DFT results

Sr2Si5N8 (space group Pmn2_1), (100) slab, a half layer of Si2N4 termination above Sr2Si3N4, from the bulk band edges
functional: HSE06 hybrid DFT
VBM depth below vacuum: 6.10 eV

Ag7ZnAl4 (space group C2/m)
functional: r2SCAN meta-GGA
reflectance (λ = 450 nm): 63 %
reflectance (λ = 550 nm): 65 %
reflectance (λ = 633 nm): 66 %
reflectance (λ = 650 nm): 67 %

PuHgInSb (space group Pmmm)
functional: r2SCAN+rVV10
5p orbital population per Sb atom (occupied states): 3.3
barycentre of the filled part of the Sb 5p band referenced to the Fermi energy: -2.91 eV

ordered Al0.5Ga0.5N (space group R3m)
functional: PET-MAD-S 1.6 (machine-learned potential)
volume: 10.9 Å³ per atom

ordered TiSb0.5P0.5 (space group P6_3/mmc)
functional: r2SCAN meta-GGA
shear modulus of elasticity: 77 GPa
elastic modulus: 190 GPa

Ru2CuPtO8 (space group Immm), -1.5% biaxial strain in the (100) plane
functional: r2SCAN meta-GGA
remark: without LO-TO splitting
highest optical phonon frequency at Γ: 770 1/cm

ordered Hf0.25Zr0.75P (space group P3m1)
functional: r2SCAN meta-GGA
total DOS at the Fermi energy calculated with SOC: 0.30 per eV per atom
E_coh (SOC): 6.07 eV atom⁻¹

Bi2MgMnS4Br2 (space group C2/m)
functional: r2SCAN meta-GGA
magnitude of C_Q(Mg): 1.98 MHz
highest zero-field quadrupole resonance frequency of the Mg nuclei: 0.537 MHz
electric field gradient (EFG) V_zz at manganese nuclei: -3.51 ×10²¹ V/m²
Mn-site field-gradient asymmetry parameter: 0.29
magnitude of C_Q(Mn): 28.0 MHz
highest zero-field quadrupole resonance frequency of the Mn nuclei: 8.27 MHz

LaPtGa6 (space group P4/mmm)
functional: r2SCAN meta-GGA
nearest-neighbour Ga–Ga distance: 2.42 Å
minimum Pt–Ga interatomic distance: 2.57 Å
minimum La–Ga interatomic distance: 3.32 Å

ZrTiN (space group C2/m)
functional: r2SCAN meta-GGA
elastic stiffness constant C44: 98.0 GPa
elastic stiffness constant C55: 63.3 GPa
elastic stiffness constant C66: 99.2 GPa
elastic stiffness constant C25: -6.7 GPa
elastic stiffness constant C35: -41.3 GPa

double perovskite Sr2SmNbO6
functional: r2SCAN meta-GGA
remark: 4f moments left out
magnetic moment: 0.00 μB/atom

NaVO3 (sodium vanadium trioxide) (space group Cc)
functional: r2SCAN meta-GGA
electronic contribution to the dielectric constant: 5.12
frequency of the softest optical mode at the Brillouin-zone center: 95 1/cm
maximum phonon frequency ω_max at Γ (with NAC): 965 1/cm

TiIr/c-BN(110) contact
functional: r2SCAN meta-GGA
interface energy per unit area: 2.87 J/m^2

antiperovskite lithium oxide bromide
functional: r2SCAN meta-GGA
ω_max: 591 1/cm
highest LO phonon frequency at Γ: 591 1/cm
mean phonon frequency: 294 1/cm
T_D derived from the average phonon frequency: 565 K
largest frequency gap in the phonon band structure: 36 1/cm
vibrational energy at 0 K: 54.7 meV/atom

C in place of Si at the interface of TiSi(111) on Si(001), 1.12×10¹⁴ per cm²
functional: HSE06 hybrid DFT
remark: another sort of site lies lower; an idealized interface; the same calculation in r2SCAN failed its lab check
relative energy when substituting for Si in the bulk-like region of Si (main interface site = 0): 1.04 eV
relative energy (Si site in the 3rd Si atomic layer vs. main interface site): 0.20 eV
energy at the substitutional site in the second Si atomic layer relative to the main interface site: 0.02 eV
energy on the Si site in the first atomic layer of TiSi relative to the main interface site: 0.00 eV
energy at the Si site in bulk TiSi relative to the main interface site: 1.62 eV

MgV2O2F8 (space group C2/m)
functional: r2SCAN+rVV10 and r2SCAN
ν of the strongest IR band: 600 1/cm
I_IR of the strongest band: 1191 km/mol
total infrared intensity: 4549 km/mol
highest polar LO phonon frequency: 1144 1/cm

In0.5625Al0.3125Ga0.125P/Ge heterojunction, coherently strained to (110)-oriented Ge
functional: HSE06 with spin–orbit coupling
remark: this method failed a lab check: barrier for electrons
band offset CBM(Ge) − CBM(In0.5625Al0.3125Ga0.125P): -0.231 eV

Ba6RhPd2Ag (space group R3)
functional: r2SCAN meta-GGA
shear modulus of elasticity: 8.7 GPa
elastic modulus: 22.6 GPa
Poisson's ratio ν: 0.30
theoretical density: 5.23 g/cc
bulk modulus B: 19.2 GPa
universal anisotropy factor A_U: 0.38

Rb2LiInF6 (space group Fm-3m)
functional: r2SCAN meta-GGA
hull distance: 0.0 meV/atom
cohesive energy per atom: 4.10 eV atom⁻¹
theoretical density: 4.59 g/cc

Ge7SSe5Te (space group R3m)
functional: r2SCAN meta-GGA
E_form: -0.14 eV atom⁻¹

GdCoGa5 (space group P4/mmm)
functional: r2SCAN meta-GGA
avg. Bader vol. (Gd): 16.6 Å3
avg. Bader vol. (Co): 14.0 Å3
avg. Bader vol. (Ga): 17.8 Å3

Mn5Si3O12 (space group Ia-3d)
functional: revPBE+D3
remark: D3 may have made this false
Mn spin moment: 4.29 Bohr magnetons

CaIrBO5 (space group P-1)
functional: r2SCAN meta-GGA
E_coh (SOC): 5.63 eV atom⁻¹

SrCaGe (space group Pnma), at 300 K
functional: r2SCAN meta-GGA
frequency below which phonons contribute 50% of κ_L: 47 1/cm
frequency below which phonons contribute 90% of κ_L: 109 1/cm